DFT results

Within BEEF-vdW, CaZnOS (calcium zinc oxysulfide) [P63mc] is found to have a unit cell volume of 144.1 Å³, a number of formula units Z of 2 and a volume per atom of 18.01 Å³. NpBiRb2Se4 [P2/m] was studied in r²SCAN+rVV10, where its unit cell volume (8 atoms) equals 255.1 Å³. Pb6SeSTe4 [C2/m] was studied in PET-MAD-S 1.6 (machine-learned potential), where its unit cell volume (Z = 2) equals 785.0 Å³. Within LAK, bcc barium is found to have a unit cell volume of 137.2 Å³ and a number of atoms in the cell of 2. Within DFT (PBEsol), RuCo3GeSi3 [R3] is found to have a unit cell volume (hexagonal axes) of 277.1 Å³, a number of atoms in the cell of 24 and a volume per atom of 11.55 Å³. BiLi [P4/mmm] was studied in DFT (PBEsol), where its unit cell volume equals 47.13 Å³ and its number of atoms in the cell equals 2. Pt2Si (diplatinum silicide) [I4/mmm] was studied in SevenNet-0 (machine-learned potential) (remark: doubtful), where its unit cell volume equals 94.66 Å³ and its number of formula units Z equals 2. Within PET-OMAD-S (machine-learned potential), Zn2CdSe3 [P31m] is found to have a unit cell volume of 290.4 Å³ and a number of formula units Z of 2.